DFT results

formula	symmetry	theory	remark	magnetic moment [μB per formula unit]
tetragonal CoGeO4	P-42_1m, No. 113	r2SCAN	the magnetic order is undecided	1.00
Fe2PdAg	P4/mmm	r2SCAN	the magnetic order is undecided	3.0
rhombohedral La2Li3N3	R-3m, No. 166	r2SCAN	-	0.00
orthorhombic NiErGeSi2	Cmmm, No. 65	r2SCAN	4f moments left out	0.00
orthorhombic La5GeBi2	Pbam, No. 55	r²SCAN+rVV10	-	0.00
tetragonal Fe4USi4	I4/m, No. 87	PBEsol+SOC	not the ground state	1.37
spinel cobalt(II) chromite	Fd-3m, No. 227	PBE+D3	D3 may have made this false	0.00
rhombohedral SrBaTeSe	R3m, No. 160	r²SCAN+rVV10	-	0.00